Calculated properties

* R-3 ZnSnF6(01-12) on Fm-3m CaF2(110): r2SCAN+rVV10 with HSE06 band edges valence-band edge of ZnSnF$_{6}$ above that of CaF$_{2}$ -3.35 eV, conduction-band edge of ZnSnF$_{6}$ above that of CaF$_{2}$ -6.52 eV
* Fm-3m TbN(100) on P42/mnm SnO2(100): r2SCAN+rVV10 with HSE06 band edges (remark: 4f levels left out) valence-band edge of TbN above that of SnO$_{2}$ 3.55 eV, conduction-band edge of TbN above that of SnO$_{2}$ 1.43 eV
* CaO(100) on a rhombohedral GeTe(11$\bar{2}$0) substrate, lattice match 2: r2SCAN+rVV10 with HSE06 band edges valence-band edge of CaO above that of GeTe -1.94 eV, conduction-band edge of CaO above that of GeTe 2.67 eV
* hexagonal MoS$_{2}$(0001) on a BeSiN$_{2}$(100) substrate: r2SCAN+rVV10 with HSE06 band edges valence-band edge of MoS$_{2}$ above that of BeSiN$_{2}$ 1.59 eV, conduction-band edge of MoS$_{2}$ above that of BeSiN$_{2}$ -3.47 eV
* I4/mmm Ca4As2O(101) on Cmcm SnSe(010): r2SCAN+rVV10 with HSE06 band edges valence-band edge of Ca$_{4}$As$_{2}$O above that of SnSe -0.194 eV, conduction-band edge of Ca$_{4}$As$_{2}$O above that of SnSe 1.18 eV
* Na$_{2}$HgO$_{2}$(001) on a Rb$_{2}$SnCl$_{6}$(100) substrate: r2SCAN+rVV10 with HSE06 band edges valence-band edge of Na$_{2}$HgO$_{2}$ above that of Rb$_{2}$SnCl$_{6}$ 2.09 eV, conduction-band edge of Na$_{2}$HgO$_{2}$ above that of Rb$_{2}$SnCl$_{6}$ 1.10 eV
* SiSe$_{2}$(100) on a BaGeO$_{3}$(001) substrate: r2SCAN+rVV10 with HSE06 band edges valence-band edge of SiSe$_{2}$ above that of BaGeO$_{3}$ 0.669 eV, conduction-band edge of SiSe$_{2}$ above that of BaGeO$_{3}$ -2.18 eV
* Gd$_{2}$Ti$_{2}$O$_{7}$(110) on a Sr$_{2}$GeSe$_{4}$(100) substrate, lattice match 2: r2SCAN+rVV10 with HSE06 band edges (remark: 4f levels left out) valence-band edge of Gd$_{2}$Ti$_{2}$O$_{7}$ above that of Sr$_{2}$GeSe$_{4}$ -2.05 eV, conduction-band edge of Gd$_{2}$Ti$_{2}$O$_{7}$ above that of Sr$_{2}$GeSe$_{4}$ -0.187 eV
* Cmce KO(010) on I4/mmm Ca4Sb2O(001): r2SCAN+rVV10 with HSE06 band edges valence-band edge of KO above that of Ca$_{4}$Sb$_{2}$O -2.04 eV, conduction-band edge of KO above that of Ca$_{4}$Sb$_{2}$O 0.834 eV
* NaBr(110) on a Sc$_{2}$Te$_{3}$(001) substrate: r2SCAN+rVV10 with HSE06 band edges valence-band edge of NaBr above that of Sc$_{2}$Te$_{3}$ -3.56 eV, conduction-band edge of NaBr above that of Sc$_{2}$Te$_{3}$ 1.45 eV
* AlAs(100) on a TiO$_{2}$(100) (P4$_{2}$/mnm) substrate: r2SCAN+rVV10 with HSE06 band edges valence-band edge of AlAs above that of TiO$_{2}$ 2.79 eV, conduction-band edge of AlAs above that of TiO$_{2}$ 1.39 eV
* Pnma SrCaSi(001) on R-3c Al2O3(0001): r2SCAN+rVV10 with HSE06 band edges valence-band edge of SrCaSi above that of Al$_{2}$O$_{3}$ 6.13 eV, conduction-band edge of SrCaSi above that of Al$_{2}$O$_{3}$ -1.23 eV
* CaO$_{2}$H$_{2}$(0001) on a CuGaS$_{2}$(101) substrate: r2SCAN+rVV10 with HSE06 band edges valence-band edge of CaO$_{2}$H$_{2}$ above that of CuGaS$_{2}$ -1.54 eV, conduction-band edge of CaO$_{2}$H$_{2}$ above that of CuGaS$_{2}$ 2.42 eV
* TaBO$_{4}$(110) on a cubic GeTe(100) substrate: r2SCAN+rVV10 with HSE06 band edges valence-band edge of TaBO$_{4}$ above that of GeTe -4.85 eV, conduction-band edge of TaBO$_{4}$ above that of GeTe 0.159 eV
* Pb$_{2}$ZrTiO$_{6}$(110) [perovskite (100)] on an AlGaAs$_{2}$(001) [zincblende (100)] substrate: r2SCAN+rVV10 with HSE06 band edges valence-band edge of Pb$_{2}$ZrTiO$_{6}$ above that of AlGaAs$_{2}$ -1.70 eV
* AlGaN$_{2}$(010) [wurtzite (10-10)] on a ZnO(10$\bar{1}$0) substrate: r2SCAN+rVV10 with HSE06 band edges valence-band edge of AlGaN$_{2}$ above that of ZnO 0.304 eV, conduction-band edge of AlGaN$_{2}$ above that of ZnO 2.17 eV
* ZnO(0001)A on a hexagonal MoS$_{2}$(0001) substrate: r2SCAN+rVV10 with HSE06 band edges valence-band edge of ZnO above that of MoS$_{2}$ -0.0643 eV, conduction-band edge of ZnO above that of MoS$_{2}$ 1.01 eV
* F-43m AlAs(110) on Cmcm Sr2Ta2O7(010): r2SCAN+rVV10 with HSE06 band edges valence-band edge of AlAs above that of Sr$_{2}$Ta$_{2}$O$_{7}$ 3.86 eV, conduction-band edge of AlAs above that of Sr$_{2}$Ta$_{2}$O$_{7}$ 1.48 eV
* cubic C(110) on a Si$_{2}$CN$_{4}$(100) substrate: r2SCAN+rVV10 with HSE06 band edges valence-band edge of C above that of Si$_{2}$CN$_{4}$ 1.36 eV
* InP(110) on a CuGaTe$_{2}$(110) substrate: r2SCAN+rVV10 with dielectric-dependent hybrid r2SCAN band edges valence-band edge of InP above that of CuGaTe$_{2}$ -0.81 eV
* Fddd Sc2S3(001) on Fm-3m MgO(100): r2SCAN+rVV10 with HSE06 band edges valence-band edge of Sc$_{2}$S$_{3}$ above that of MgO 1.86 eV, conduction-band edge of Sc$_{2}$S$_{3}$ above that of MgO -2.90 eV
* P63/mmc BaAgSb(0001) on R-3 ZnPtF6(01-12): r2SCAN+rVV10 with HSE06 band edges valence-band edge of BaAgSb above that of ZnPtF$_{6}$ 3.16 eV, conduction-band edge of BaAgSb above that of ZnPtF$_{6}$ -0.751 eV
* GaAs(100) on a Cu$_{2}$CdGeSe$_{4}$(001) substrate: r2SCAN+rVV10 with HSE06 band edges valence-band edge of GaAs above that of Cu$_{2}$CdGeSe$_{4}$ 0.96 eV, conduction-band edge of GaAs above that of Cu$_{2}$CdGeSe$_{4}$ 1.43 eV
* SiO$_{2}$(100) (P4$_{1}$2$_{1}$2) on a GaP(110) substrate: r2SCAN+rVV10 with HSE06 band edges valence-band edge of SiO$_{2}$ above that of GaP -3.02 eV, conduction-band edge of SiO$_{2}$ above that of GaP 2.32 eV
* Cu$_{2}$CdSiTe$_{4}$(001) on a MoO$_{3}$(100) substrate: r2SCAN+rVV10 with HSE06 band edges valence-band edge of Cu$_{2}$CdSiTe$_{4}$ above that of MoO$_{3}$ 2.73 eV, conduction-band edge of Cu$_{2}$CdSiTe$_{4}$ above that of MoO$_{3}$ 0.670 eV
* ZnGa$_{2}$O$_{4}$(100) on a LaP(100) substrate: r2SCAN+rVV10 with HSE06 band edges valence-band edge of ZnGa$_{2}$O$_{4}$ above that of LaP -2.81 eV, conduction-band edge of ZnGa$_{2}$O$_{4}$ above that of LaP 1.53 eV
* Pmn21 AgCu2PS4(010) on Pm-3m SrTiO3(100): r2SCAN+rVV10 with HSE06 band edges valence-band edge of AgCu$_{2}$PS$_{4}$ above that of SrTiO$_{3}$ 0.137 eV, conduction-band edge of AgCu$_{2}$PS$_{4}$ above that of SrTiO$_{3}$ -0.705 eV
* ZnV$_{2}$O$_{6}$(201) on a LiCl(100) substrate, lattice match 2: r2SCAN+rVV10 with HSE06 band edges valence-band edge of ZnV$_{2}$O$_{6}$ above that of LiCl -0.781 eV, conduction-band edge of ZnV$_{2}$O$_{6}$ above that of LiCl -5.09 eV
* Fm-3m RbBr(110) on Pbam Ca2SnO4(101): r2SCAN+rVV10 with HSE06 band edges valence-band edge of RbBr above that of Ca$_{2}$SnO$_{4}$ -0.203 eV, conduction-band edge of RbBr above that of Ca$_{2}$SnO$_{4}$ 0.683 eV
* Ag$_{2}$GeO$_{3}$(001) on a CaF$_{2}$(110) substrate: r2SCAN+rVV10 with HSE06 band edges valence-band edge of Ag$_{2}$GeO$_{3}$ above that of CaF$_{2}$ 3.92 eV, conduction-band edge of Ag$_{2}$GeO$_{3}$ above that of CaF$_{2}$ -4.34 eV
* AgInS$_{2}$(110) on a CdSiAs$_{2}$(110) substrate: HSE06 hybrid DFT (remark: not checked against measurements) valence-band edge of AgInS$_{2}$ above that of CdSiAs$_{2}$ -0.72 eV, conduction-band edge of AgInS$_{2}$ above that of CdSiAs$_{2}$ -0.73 eV
* I-42d AgAlTe2(101) on Cmcm InBr(110): r2SCAN+rVV10 with HSE06 band edges valence-band edge of AgAlTe$_{2}$ above that of InBr -0.04 eV, conduction-band edge of AgAlTe$_{2}$ above that of InBr 0.62 eV